Formula; Space group; Theory; Result
LaRh3; P63/mmc, hexagonal; r²SCAN; "mean Bader charge on lanthanum atoms 1.47 e; mean Bader charge on rhodium atoms -0.49 e"
K2PbCl4; Pbam, orthorhombic; r2SCAN+rVV10; "mean Bader charge on potassium atoms 0.86 e; mean Bader charge on lead atoms 1.32 e; mean Bader charge on chlorine atoms -0.76 e"